Simulation summary

MoAlB MAB phase (Cmcm), Cd-for-Al substitution, substitution level 1/10 by MACE-MPA-0 (machine-learned potential) -> substitution energy E_sub 1.83 eV
GaAlO3 (gallium aluminum oxide) (R32), Pb-for-Al substitution, substitution level 1/8 by PBE+D3(BJ) (remark: doubtful: it includes the strain energy of another functional's geometry) -> substitution energy E_sub 7.39 eV
ScSbO4 (Cmmm), Y-for-Sc substitution, substitution level 1/4 by DFT-PBE -> substitution energy E_sub 0.13 eV
Ti2WSi6 (C222), Zr substituting for Ti, 1 in 8 by DFT-PBE (remark: doubtful: it includes the strain energy of another functional's geometry) -> substitution energy E_sub 0.31 eV